Computed values

DFT (r2SCAN) predicts that the neutral V_Cu defect in orthorhombic Cu3PSe4 (copper selenophosphate) (Pmn2_1) has a net moment change per monovacancy (ΔM_vac) of 0.00 μ_B.